Formula; Space group; Case; Method; Remark; VBM depth below vacuum [eV]; measured
(110)-oriented tetragonal NiGeTeO6 surface; No. 102; -; r²SCAN+U; -; 7.2; -
(111)-oriented cubic Si3N4 surface; -; terminated by half a plane of Si, with Si and 4 N beneath, from the bulk band edges; HSE06 hybrid DFT; -; 6.4; -
(1-10)-oriented triclinic C8H18Cu3N12O6S2 surface; No. 2; terminated by H (out of HN), with half a plane of H, N (out of HN) and H beneath, from the bulk band edges; HSE06 hybrid DFT; -; 6.2; -
(10-1)-oriented monoclinic KAl2Br7 surface; No. 14; terminated by half a plane of Br, with Br, half a plane of Br and AlBr beneath, from the bulk band edges; HSE06 hybrid DFT; -; 8.1; -
(110)-oriented half-Heusler HfRhSb surface; No. 216; -; r2SCAN meta-GGA; -; 4.1; -
Al4SiO8; C2/m; (20-1) surface, ending in O over Al, from the bulk band edges; r2SCAN meta-GGA; -; 9.5; -
(001)-oriented monoclinic wolframite-type CuWO4 surface; No. 13; thickness t = 5.0 Å; DFT (PBEsol); not the ground state; 7.2; -
(001)-oriented monoclinic LuRu3O9 surface; No. 11; terminated by half a plane of Ru, with O beneath, from the bulk band edges; HSE06 hybrid DFT; -; 7.7; -
β-HgS; F-43m; (100) surface; r²SCAN+rVV10; -; 5.8; HgS (phase not stated): surface ionisation energy = 5.9 eV (photoelectric threshold)
(010)-oriented monoclinic Al5P4As surface; No. 8; thickness t = 3.9 Å; TM; -; 6.0; -
(010)-oriented orthorhombic Na2TiCl4 surface; No. 55; Na-terminated, with Cl beneath, from the bulk band edges; r²SCAN+U; -; 4.7; -
(100)-oriented tetragonal CsRbCaCl4 surface; No. 107; thickness t = 5.3 Å; r2SCAN meta-GGA; -; 6.7; -
(100)-oriented perovskite SmVO3 surface; -; terminated by 2 O, with Sm beneath, from the bulk band edges; r²SCAN+U; 4f levels left out; 4.4; -
(100)-oriented monoclinic InAl5As6 surface; No. 5; thickness t = 18.3 Å; DFT-LDA; -; 5.3; -
(01-12)-oriented rhombohedral Hf2Ru3Sb2 surface; No. 160; terminated by half a plane of Ru, with 2 Hf beneath, from the bulk band edges; HSE06 hybrid DFT; -; 3.6; -
(12-1)-oriented y-Y2Si2O7 surface; -; terminated by 2 O, with 2 O and O beneath, from the bulk band edges; HSE06 hybrid DFT; -; 8.9; -
Sn2SSe3; -; atomically thin sheet; rSCAN; doubtful; 6.5; -
(10-10)-oriented trigonal AgMgAlF6 surface; No. 163; terminated by half a plane of Ag, with 2 F beneath, from the bulk band edges; HSE06 hybrid DFT; -; 7.0; -
(100)-oriented orthorhombic LaOS surface; No. 64; -; r2SCAN meta-GGA; -; 5.5; -
(110)-oriented orthorhombic Y3InTe6 surface; No. 36; -; r2SCAN meta-GGA; -; 5.4; -
(001)-oriented monoclinic Cu2In2Te3S surface; No. 5; terminated by half a plane of Te, with Cu beneath, from the bulk band edges; r²SCAN+rVV10; -; 5.0; -
(011)-oriented orthorhombic CsTmZnTe3 surface; No. 63; Zn-terminated, with Te beneath, from the bulk band edges; HSE06 hybrid DFT; 4f levels left out; 5.1; -
(001)-oriented tetragonal BaCu2S2 surface; No. 139; terminated by half a plane of Ba, with S beneath, from the bulk band edges; HSE06 hybrid DFT; The ionisation energy lies outside the usual range, so it may be wrong; 1.5; -
(021)-oriented orthorhombic CuCrO4 surface; No. 62; -; r²SCAN+U+rVV10; -; 8.0; -